First-principles data

| compound | symmetry | method | result |
|---|---|---|---|
| Tl3NbTe4 | I-43m | r2SCAN+rVV10 | unit cell volume (Z = 2) 569.0 Å³; volume per atom 35.56 Å³ |
| LaCu5Ga7 | Imm2 | r2SCAN | conventional cell volume 397.3 Å³; number of formula units Z 2; volume per atom 15.28 Å³ |
| CaPtGe | I4_1md | PBEsol | unit cell volume (Z = 4) 259.0 Å³; volume per atom 21.58 Å³ |
| HfSi3C4 | P3m1 | PBE | volume of the conventional unit cell (Z = 1) 95.18 Å³ |
| TmMgAu2 | Fm-3m | r2SCAN | unit cell volume (Z = 4) 316.5 Å³ |
| ScAuGe | P4/nmm | PBE | unit cell volume 133.0 Å³; number of atoms in the cell 6; volume per atom 22.17 Å³ |
| HfSSe | P3m1 | MACE-MPA-0+D3(BJ) (machine-learned potential) | unit cell volume 68.22 Å³; number of atoms in the cell 3; volume per atom 22.74 Å³ |
| Ca3Tl | Fm-3m | r2SCAN | cell volume 521.6 Å³; number of atoms in the cell 16 |
| Ba2SeS | P4/mmm | revPBE0 | unit-cell volume (4 atoms) 141.9 Å³ |
| ScCu3Al2 | P6/mmm | r2SCAN | unit cell volume 88.68 Å³; number of atoms in the cell 6 |
| La2PdZn4Ge3 | P-4m2 | r2SCAN | unit cell volume 194.0 Å³; number of atoms in the cell 10 |
| TaNi7 | I4/mmm | PBEsol | volume of the conventional unit cell (16 atoms) 178.0 Å³; volume per atom 11.13 Å³ |
| alpha-ditantalum carbide | P-3m1 | PBEsol | volume of the unit cell 40.83 Å³; number of formula units Z 1 |
| CsSnH | P2_1/m | BEEF-vdW | cell volume (Z = 2) 220.9 Å³; volume per atom 36.81 Å³ |
| Zr4AlC2P | P-6m2 | r2SCAN | unit cell volume 133.1 Å³; number of atoms in the cell 8 |
| YFeIrSi2 | I-4m2 | HSE06 | cell volume V (Z = 2) 155.3 Å³; volume per atom 15.53 Å³ |
| Y2ZnSnN4 | Pm | PET-OMat-S+D3(BJ) (machine-learned potential) | volume of the conventional unit cell 125.0 Å³; number of atoms in the cell 8 |
| CaAg2Te2 | P-3m1 | r2SCAN+rVV10 | unit cell volume (Z = 1) 135.5 Å³ |
| Zr3TiPd12 | P-3m1 | HISS | volume of the conventional unit cell 248.9 Å³; number of atoms in the cell 16 |
| LiPmCu2As2 | P-3m1 | r2SCAN | unit-cell volume 101.4 Å³; number of atoms in the cell 6 |
| Ga2ZrSe4 | P6_3/mmc | HSE06 | unit cell volume (14 atoms) 393.8 Å³ |
| La2Ir4GaPb3 | P-4m2 | LDA | unit cell volume 214.5 Å³; number of atoms in the cell 10 |
| BaAg2Al | R-3m | r2SCAN | cell volume (hexagonal axes, 12 atoms) 322.8 Å³ |
| Mg2PbN | P63/mmc | r2SCAN | unit cell volume 140.7 Å³; number of atoms in the cell 8 |